{"formula": "Hg2Be3S3Te2", "sg": "R3m", "xc": "hybrid DFT (HSE06)", "formation energy [eV/atom]": -0.45}
{"formula": "Au3Cu", "sg": "I4/mmm", "measured": "Au3Cu (phase not stated): formation enthalpy = -16.1 kJ/mol, or -0.0417 eV/atom (298 K)", "xc": "PET-MAD-S 1.6 (machine-learned potential)", "formation energy [eV/atom]": -0.01}
{"formula": "PdAu15", "sg": "#187", "xc": "DFT (r2SCAN)", "formation energy [eV/atom]": -0.01}
{"formula": "lead(IV) oxide", "sg": "#62", "measured": "PbO2 (plattnerite, P42/mnm): formation enthalpy = -277.4 kJ/mol, or -0.9584 eV/atom (298.15 K)", "xc": "SevenNet-0 (machine-learned potential)", "formation energy [eV/atom]": -0.82}